Simulation summary

alpha-indium iodate, at 600 K by DFT (r2SCAN) → phonon frequency at which cumulative κ_lat reaches 50% of the total 28 cm^-1, phonon frequency at which cumulative κ_lat reaches 90% of the total 201 cm^-1
BaAlSiH (space group P3m1), at 600 K by DFT (r2SCAN) → phonon frequency at which cumulative κ_lat reaches 50% of the total 53 cm^-1, phonon frequency at which cumulative κ_lat reaches 90% of the total 209 cm^-1
BiRhO3 (space group R3c), at 300 K by DFT (r2SCAN) → phonon frequency at which cumulative κ_lat reaches 50% of the total 45 cm^-1, phonon frequency at which cumulative κ_lat reaches 90% of the total 188 cm^-1
TlScTe2 (space group R-3m), at 300 K by r2SCAN+rVV10 → phonon frequency at which cumulative κ_lat reaches 50% of the total 27 cm^-1, phonon frequency at which cumulative κ_lat reaches 90% of the total 180 cm^-1
GeAsSe (space group C2/m), at 300 K by r2SCAN+rVV10 → phonon frequency at which cumulative κ_lat reaches 50% of the total 54 cm^-1, phonon frequency at which cumulative κ_lat reaches 90% of the total 108 cm^-1
Hg2ZnS3 (space group Cmc21), at 300 K by DFT (r2SCAN) → phonon frequency at which cumulative κ_lat reaches 50% of the total 19 cm^-1, phonon frequency at which cumulative κ_lat reaches 90% of the total 101 cm^-1
Zn3In2Te6 (space group R3), at 600 K by r2SCAN+rVV10 → phonon frequency at which cumulative κ_lat reaches 50% of the total 24 cm^-1, phonon frequency at which cumulative κ_lat reaches 90% of the total 51 cm^-1
Na2MgSn (space group P63/mmc), at 300 K by DFT (r2SCAN) → phonon frequency at which cumulative κ_lat reaches 50% of the total 50 cm^-1, phonon frequency at which cumulative κ_lat reaches 90% of the total 111 cm^-1